Simulation summary

[r2SCAN+rVV10] amorphous Al₂₃.₁Si₈.₈Sr₈O₆₀.₂ (remark: a learned potential made the glass): ⟨Z*⟩ of Al = 2.59 e, ⟨Z*⟩ of O = -1.76 e, ⟨Z*⟩ of Si = 3.04 e, ⟨Z*⟩ of Sr = 2.44 e